Simulation summary

formula  space group  method  result
orthorhombic CdLa2Si  Amm2, no. 38  MACE-MPA-0 (machine-learned potential)  cell volume 231.7 Å³; number of formula units Z 2
zinc-blende ZnSe  F-43m, no. 216  r²SCAN  cell volume 181.8 Å³; number of atoms in the cell 8
tetragonal Cd4SSeTe2  P-42m, no. 111  r²SCAN  cell volume 247.7 Å³; number of atoms in the cell 8
tetragonal AlTlCu2Se4  I-4, no. 82  LDA  cell volume 363.2 Å³; number of atoms in the cell 16; volume per atom 22.70 Å³
triclinic NbZrAg3S5  P1, no. 1  r2SCAN+rVV10  cell volume (40 atoms) 804.4 Å³
zinc-blende cadmium selenide  -  r²SCAN  cell volume (8 atoms) 231.3 Å³
hexagonal Al9Co2Yb  P6/mmm, no. 191  r²SCAN  cell volume 202.1 Å³; number of formula units Z 1
MnNi2Ga  P4/mmm  LDA  cell volume 45.12 Å³; number of formula units Z 1; volume per atom 11.28 Å³
rhombohedral tristrontium dibismuthide (Sr3Bi2)  R-3, no. 148  HSEsol  cell volume (hexagonal axes) 1757 Å³; number of formula units Z 9; volume per atom 39.04 Å³
rhombohedral Zr2HfS3Se3  R3, no. 146  MACE-MPA-0+D3(BJ) (machine-learned potential)  cell volume (hexagonal axes, Z = 3) 625.0 Å³
orthorhombic SRO (SrRuO3)  Imma, no. 74  MACE-MPA-0 (machine-learned potential)  cell volume 251.1 Å³; number of formula units Z 4
monoclinic C6H3I3  C2/c, no. 15  rVV10  cell volume 880.0 Å³; number of formula units Z 4
MgAgZn2  I4/mmm  HSE12  cell volume (Z = 2) 133.0 Å³
rhombohedral ScGeBiTe4  R3m, no. 160  r2SCAN+rVV10  cell volume (hexagonal axes) 645.1 Å³; number of atoms in the cell 21
CdI2-type magnesium iodide  P-3m1, no. 164  HSE06+D3  cell volume 96.78 Å³; number of formula units Z 1; volume per atom 32.26 Å³
Ir3Pt  P-6m2  PBEsol  cell volume 57.48 Å³; number of formula units Z 1
tetragonal MgAu2SiTe4  I-4, no. 82  PBEsol  cell volume (16 atoms) 478.4 Å³
monoclinic SnPdBa4  C2/c, no. 15  r²SCAN  cell volume (Z = 4) 1062 Å³
trigonal Be7HgS5Se3  P3m1, no. 156  PBEsol  cell volume (Z = 1) 263.5 Å³
GeSn5N8  Pm  PBEsol  cell volume 218.8 Å³; number of formula units Z 1; volume per atom 15.63 Å³
CaPbOPo  P4/nmm  r²SCAN  cell volume 212.4 Å³; number of formula units Z 2; volume per atom 26.55 Å³
hexagonal Sn3PdRb  P6_3/mmc, no. 194  r2SCAN+rVV10  cell volume (10 atoms) 265.1 Å³
rhombohedral SrBaTe2  R-3m, no. 166  r2SCAN+D3(BJ)  cell volume (hexagonal axes, 12 atoms) 480.3 Å³
orthorhombic Ta18N29  Amm2, no. 38  r²SCAN  cell volume (94 atoms) 1228 Å³; volume per atom 13.06 Å³